Calculated properties

| crystal | space group | method | result |
|---|---|---|---|
| Sc3AlO2 | P63/mmc, #194 | DFT (r2SCAN) | conventional cell volume 168.7 Å³; number of formula units Z 2 |
| V2Cu3Pd3 | Fmmm | hybrid DFT (HSE06) | conventional cell volume 457.4 Å³; number of formula units Z 4; volume per atom 14.29 Å³ |
| Mn2FeTaO6 | R3 | r2SCAN+U | conventional cell volume (hexagonal axes) 334.8 Å³; number of formula units Z 3; volume per atom 11.16 Å³ |
| α-Zr | - | DFT (PBE) | conventional cell volume 46.80 Å³; number of atoms in the cell 2 |